Crystal; Symmetry; System; experiment; Method; Remark; Result
AuDyGa; Pnma; -; -; PBE; -; "density 11.38 g/cm³; energy above competing phases -41 meV/atom; states at Fermi level 0.45 per eV per atom"
In2Mg2Pd; I4/mmm; -; -; r2SCAN+rVV10; -; "density 6.29 g/cm³; energy above competing phases 61 meV/atom; cohesive energy 3.00 eV/atom; states at Fermi level 0.41 per eV per atom"
CrVO4; Cc; start: HSE06; -; spin-polarised G₀W₀@HSE06; -; margin from the conduction edge up to the lowest empty d level by G0W0 from HSE06 0.00 eV
Ba2CdTeO6; Fm-3m; -; -; r2SCAN+rVV10; -; magnetic moment 0.00 μB per atom
Au2Hg2LaRb; P-3m1; -; -; r2SCAN; -; magnetic moment 0.00 μB per atom
CaGe2O6Sn3; Cm; -; -; MACE-MPA-0 (machine-learned potential); -; highest zone-centre vibration of the computed cell 483.0 cm⁻¹
SnS; P213; -; SnS (Pnma): density 5.08 g/cm³ (288 to 298 K), cohesive energy 682 kJ/mol (heats of formation); r2SCAN; -; "density 4.52 g/cm³; energy above competing phases 38 meV/atom; cohesive energy 3.53 eV/atom"
BaPdSb; P-6m2; -; -; r2SCAN+rVV10; -; volume 29.6 Å³ per atom
S2Se2SiSn; Pm; atomically thin sheet, 2 layers; -; PBE+D3(BJ); -; cleavage energy 0.36 J/m²
BaNi2P2; I4/mmm; -; -; r2SCAN, from the Fermi surface; -; mean plasma frequency 4.96 eV
Bi2BrNdO4; P4/mmm; -; -; HSE06; 4f levels left out; calculated band gap 2.12 eV
α-Ga2O3; R-3c; (0001) surface, 6.7 Å film; Ga2O3 (C2/m): surface electron affinity 4 eV (approximate); LDA; -; surface electron affinity 4.25 eV
N4Th3; R-3m; -; -; r2SCAN; -; calculated least direct gap 2.22 eV
α-N4Si3; -; C_N defect (site 4 of 4), 1 in 16; -; LDA; -; "net spin moment of the cell 1 μB; largest spin moment on one atom 0.547 μB"
AsB2Sb; P-4m2; +2.4% biaxial strain in the (001) plane; -; PBEsol; -; lowest optical phonon at the zone centre (negative if imaginary) 154.3 cm⁻¹
cuprite Cu2O; -; -1% biaxial strain in the (001) plane; unstrained Cu2O (Pn-3m): highest zone-centre phonon 79 meV (Γ4- (Γ15-) mode); PBEsol; without LO-TO splitting; highest zone-center phonon 664 cm⁻¹
CaCoIn2; Cmcm; -; -; r2SCAN; -; formation energy -0.23 eV per atom
TiNbMoRu; F-43m; -; -; PBEsol; -; "lowest optical phonon at the zone centre (negative if imaginary) 201.3 cm⁻¹; electron-phonon coupling constant λ 0.508; electrons' mean free path at 300 K 6.077 nm"
beta-ErLiO2; -; -; -; r2SCAN; 4f moments left out; magnetic moment 0.00 μB per atom
Cu2GaAlSe4; Pc; -; -; r2SCAN with spin-orbit coupling; -; "Rashba coefficient of the conduction edge in r2SCAN 0.07 eV Å; share of the conduction edge's spins on one axis in r2SCAN 54 %; overall share of the conduction edge's spins on one axis in r2SCAN 54 %; valley splitting of the valence edge in r2SCAN 0.000 meV"
NaBaRhH6; F-43m; -; -; r2SCAN; -; magnetic moment 0.00 μB per atom
BCsS2; R-3c; -; -; r2SCAN; -; "density 2.77 g/cm³; energy above competing phases -59 meV/atom; cohesive energy 4.24 eV/atom"
CrO; Pm-3m; -; -; r2SCAN+U; -; formation energy -1.61 eV per atom
WSi; P-6m2; -; -; PBEsol; without LO-TO splitting; highest zone-center phonon 412 cm⁻¹